* Na3Pu3SnSe8 (space group R-3m): r²SCAN+rVV10 Pu 6d PDOS at E_F (states/eV/Pu atom) 0.073, Pu 5f PDOS at E_F (states/eV/Pu atom) 1.84, Sn 5s PDOS at E_F (states/eV/Sn atom) 0.19, Sn 5p PDOS at E_F (states/eV/Sn atom) 0.012, Se 4p PDOS at E_F (states/eV/Se atom) 0.048
* K3CeBi2Se6 (space group C2/m): HSE06 theoretical bandgap energy 2.7 eV
* P41212 SiO2(101) on P63/mmc WS2(0001): r²SCAN+rVV10 ideal work of separation (W_sep) 0.31 J/m2, shortest film–substrate distance 2.69 Å, interface dipole 0.51 eV
* Fm-3m Ag(111)/R-3m UO2F2(0001) interface: r²SCAN+rVV10 with HSE06 band edges (remark: this method failed a lab check: a barrier's change between two metals on one substrate) Schottky barrier to the conduction band 0.866 eV, Schottky barrier to the valence band 3.44 eV
* SnNbF7 (space group P21/m): r²SCAN+rVV10 m*_h,∥c 3.6 m0, hole effective mass along the b axis 5.0 m0, m_h* (⊥ bc plane) 5.2 m0
* Ni2RuZn (space group P4/mmm): r2SCAN Ni 3d PDOS at E_F (states/eV/Ni atom) 0.60, Ru 4d PDOS at E_F (states/eV/Ru atom) 1.24, Zn 3d PDOS at E_F (states/eV/Zn atom) 0.008
* LaCo2Ni3 (space group Pmma): r2SCAN saturation magnetization 0.57 T, spin polarisation P(E_F) -47 %
* K2NiS2 (space group Immm): r2SCAN CBM effective mass 0.97 m0
* 2H-SnS2 (space group P-3m1), -1.6% biaxial strain in the (10-10) plane: CHGNet 0.3.0+D3(BJ) (machine-learned potential) lowest q = 0 optical phonon frequency ν_opt (minus sign if imaginary) 139.5 cm^-1
* Pu3HfO7 (space group Cmcm): r2SCAN enthalpy of formation -3.6 eV per atom
* Im-3m Ra(110) grown on I-42d CuAlTe2(110): r²SCAN+rVV10 shortest film–substrate distance 3.32 Å, interface dipole -1.54 eV
* Zn3Sb2 (space group C2/m): r²SCAN + spin-orbit coupling (remark: The undoped crystal's own electrons and holes change the coefficient by 10 μV/K or more up to 10²⁰ per cm³ at 300 K, up to 10²⁰ at 600 K and up to 10²⁰ at 900 K, and the second set's often at heavier doping and lower temperature too. Those values, of which some even have their sign reversed, hang on the overlap, and on giving electrons and holes the same relaxation time. r2SCAN can close a real gap. HSE06 gives these bands no gap) relaxation-time-normalized electrical conductivity of the undoped crystal along its most conductive axis at 300 K 15 ×10¹⁸ per Ω m s, relaxation-time-normalized electrical conductivity of the undoped crystal along its most conductive axis at 600 K 20 ×10¹⁸ per Ω m s, relaxation-time-normalized electrical conductivity of the undoped crystal along its most conductive axis at 900 K 24 ×10¹⁸ per Ω m s, σ/τ (no doping, second principal direction, T = 300 K) 9.7 ×10¹⁸ per Ω m s, σ/τ (no doping, second principal direction, T = 600 K) 12 ×10¹⁸ per Ω m s, σ/τ (no doping, second principal direction, T = 900 K) 15 ×10¹⁸ per Ω m s
* zinc-blende MgSe (space group F-43m), +1.5% biaxial strain in the (111) plane: r2SCAN lowest q = 0 optical phonon frequency ν_opt (minus sign if imaginary) 265.3 cm^-1, directionally averaged lattice thermal conductivity κ_L at 300 K 27.12 W m⁻¹ K⁻¹, 300 K lattice thermal conductivity (LTC) transverse to the c axis 27.51 W m⁻¹ K⁻¹, c-axis lattice thermal conductivity at 300 K 26.35 W m⁻¹ K⁻¹, κ_l,avg (300 K, no isotope scattering) 30.29 W m⁻¹ K⁻¹
* Ag4BeF6 (space group Cc): r2SCAN n(Ag 4d) per atom summed over filled states 9.9, centroid of the occupied Ag 4d PDOS (E_VBM = 0) -1.45 eV, n(F 2p) per atom summed over filled states 5.7, centroid of the occupied F 2p PDOS (E_VBM = 0) -4.12 eV
* CaMg5Ag6 (space group Immm): r2SCAN unscreened Drude plasma energy 6.30 eV, lowest unscreened intraband plasma energy over electric-field directions 5.83 eV, lowest volume plasmon energy E_p 8.35 eV, plasmonic FOM (−Re ε/Im ε) at 633 nm 2.3, solar absorptivity of the opaque material 15 %, T_vis of a 10 nm film 33 %
* Al2Tl2SSe3 (space group P3m1): r2SCAN lowest q = 0 optical phonon frequency ν_opt (minus sign if imaginary) 30.92 cm^-1
* La2Cu6P3(10-10) surface (space group P-62m), 12.4 Å film: r2SCAN mean nearest-neighbour distance 2.445 Å, film thickness (nucleus to nucleus) 10.69 Å, minimum nearest-neighbour distance 2.260 Å
* Fm-3m KBr(100) grown on Fm-3m PbTe(100), lattice match 2: r²SCAN+rVV10 with HSE06 band edges valence band lineup (film measured from the substrate) -2.17 eV, conduction band lineup (film measured from the substrate) 2.96 eV
* Ta2ZnGa2Al3 (space group P-4m2): r2SCAN unscreened Drude plasma energy 3.44 eV, lowest unscreened intraband plasma energy over electric-field directions 3.32 eV, lowest volume plasmon energy E_p 17.49 eV, solar absorptivity of the opaque material 52 %, T_vis of a 10 nm film 22 %, spectral extent of optical hyperbolicity 0.00 eV
* Cu2O3 (space group Fdd2), native copper interstitial (Cu_i): r²SCAN with HSE06 band edges (remark: further charges may be stable) transition level ε(3+/2+) measured down from the CBM 1.01 eV
* RbLiHfS3 (space group Cmcm), fluorine substitutional on sulfur (F_S), site 4c at 0 0.95 0.25: r²SCAN with HSE06 band edges (remark: further charges may be stable) transition level ε(1+/0) measured from the VBM 2.50 eV, transition level ε(1+/0) measured down from the CBM 0.02 eV
* Ni2V4O9 (space group Cc): r²SCAN+U electron effective mass along [100] 5.0 m0, conduction-band effective mass normal to the (001) plane 12 m0, electron effective mass m_e* along the b direction 13 m0
* LaBiV2O8 (space group I-4): r2SCAN magnetization M 0.0 μ_B/atom
* fluorite-type CuAl2 (space group Fm-3m): PBEsol magnetization M 0.0 μ_B/atom